Calculated properties

[r2SCAN] BeGa2S4 in I-42m: average net Bader charge per Be atom = 1.67 e, average net Bader charge per Ga atom = 1.33 e, average net Bader charge per S atom = -1.08 e
[r²SCAN+rVV10] C17H11NO in Pc: average net Bader charge per C atom = 0.10 e, average net Bader charge per H atom = 0.06 e, average net Bader charge per O atom = -1.15 e, average net Bader charge per N atom = -1.29 e
[r2SCAN] Li8CuN3 in C2/m: average net Bader charge per Li atom = 0.85 e, average net Bader charge per Cu atom = 0.00 e, average net Bader charge per N atom = -2.26 e
[r2SCAN] HfZr12Al3 in P4/mmm, tetragonal: average net Bader charge per Hf atom = -0.38 e, average net Bader charge per Zr atom = 0.35 e, average net Bader charge per Al atom = -1.27 e
[r2SCAN] Pd2Cu3Ga8 in Cmmm, orthorhombic: average net Bader charge per Pd atom = -0.85 e, average net Bader charge per Cu atom = -0.27 e, average net Bader charge per Ga atom = 0.32 e
[r2SCAN] HfRhAs in Pnma, orthorhombic: average net Bader charge per Hf atom = 1.69 e, average net Bader charge per Rh atom = -0.73 e, average net Bader charge per As atom = -0.96 e
[r2SCAN] LaPdCu4 in P-6m2, hexagonal: average net Bader charge per La atom = 1.52 e, average net Bader charge per Pd atom = -0.72 e, average net Bader charge per Cu atom = -0.20 e
[r²SCAN+U] NaBiCu2F8 in I422, tetragonal: average net Bader charge per Na atom = 0.91 e, average net Bader charge per Bi atom = 2.30 e, average net Bader charge per Cu atom = 1.42 e, average net Bader charge per F atom = -0.76 e
[r²SCAN+rVV10] (HPOCl3)(AsF6) in Pnma: average net Bader charge per H atom = 0.71 e, average net Bader charge per As atom = 3.26 e, average net Bader charge per P atom = 3.28 e, average net Bader charge per O atom = -1.43 e, average net Bader charge per Cl atom = -0.54 e, average net Bader charge per F atom = -0.70 e
[r²SCAN+U] Ba2V(BO3)2 in C2/m, monoclinic: average net Bader charge per Ba atom = 1.60 e, average net Bader charge per V atom = 1.57 e, average net Bader charge per B atom = 2.39 e, average net Bader charge per O atom = -1.59 e
[r2SCAN] Ba2Pt4Sn3Bi in P-4m2: average net Bader charge per Ba atom = 1.32 e, average net Bader charge per Pt atom = -1.13 e, average net Bader charge per Sn atom = 0.52 e, average net Bader charge per Bi atom = 0.29 e
[r2SCAN] vanadium monoarsenide (VAs) in Cmcm, orthorhombic: average net Bader charge per V atom = 1.17 e, average net Bader charge per As atom = -1.17 e